TASK predicts that Ca2GeTe3 (space group P-3m1) has a mean electron effective mass of 0.38 m_e.

r²SCAN gives Rb2KZrOF5 (space group I4mm) a mean electron effective mass of 0.55 m_e.

r2SCAN+U gives K4MnMo4O15 (space group P-3) a mean electron effective mass of 47.00 m_e.

r2SCAN+rVV10 gives Cs2Pb2S3 (space group P21/c) a mean electron effective mass of 0.45 m_e.

r2SCAN+U predicts that TlCdMoF7 (space group Cmcm) has a mean electron effective mass of 4.50 m_e.

r2SCAN+rVV10 gives (N2H6)(HPO3F)2 (space group C2/c) a mean electron effective mass of 0.70 m_e.

r²SCAN gives RbAcCuO3 (space group C2/m) a mean electron effective mass of 1.60 m_e.

r²SCAN predicts that RbYP2O7 (space group P21/c) has a mean electron effective mass of 0.55 m_e.

HSE06+D3(BJ) predicts that C4H9NO4Se (space group Pc) (under 4.5 GPa pressure) has a mean electron effective mass of 1.74 m_e.

AM05 predicts that ordered K1.5Na0.5Te2O5 (space group Pm) has a mean electron effective mass of 1.20 m_e.

GGA-PBEsol gives ordered CsSr0.5Ca0.5I3 (space group Fm-3m) a mean electron effective mass of 0.31 m_e.

r²SCAN gives NbMn2P12 (space group C2/c) a mean electron effective mass of 1.30 m_e.

r²SCAN predicts that CaAg2SnTe4 (space group I-42m) has a mean electron effective mass of 0.19 m_e.

optPBE-vdW predicts that Cs2TlVSe4 (space group I-42m) has a mean electron effective mass of 1.33 m_e.

r2SCAN+D4 gives beta-GaS (+1.5% strain applied along the [11-20] axis) a mean electron effective mass of 0.47 m_e.

r²SCAN gives Mg(ClO4)2 (space group P21/c) a mean electron effective mass of 0.69 m_e.